{"compound": "Mn1 Rh1 Ta2", "space_group": "P4/mmm", "method": "r2SCAN + SOC", "spin magnetisation [T]": 0.48}
{"compound": "Mn1 O5 Se2", "space_group": "C2/c", "method": "r2SCAN+U", "E_above_hull [meV atom⁻¹]": 0.0, "D_calc [g/cm^3]": 4.27, "observed": "Mn1 O5 Se2 (ZnSe2O5 type, Pbcn): density = 4.2 g/cm³ (single crystal)"}
{"compound": "Cs2 F6 Tl1", "space_group": "Fm-3m", "method": "DFT-r2SCAN", "imaginary dielectric function ε2 (interband only) at 0.5 eV": 0.00, "imaginary dielectric function ε2 (interband only) at 0.75 eV": 0.01, "imaginary dielectric function ε2 (interband only) at 1 eV": 2.3, "imaginary dielectric function ε2 (interband only) at 1.25 eV": 1.5, "imaginary dielectric function ε2 (interband only) at 1.5 eV": 0.22, "imaginary dielectric function ε2 (interband only) at 2 eV": 0.16}
{"compound": "Mg1 Po1", "space_group": "F-43m", "method": "HSE06+D3", "cell volume per atom [Å^3/atom]": 34.9}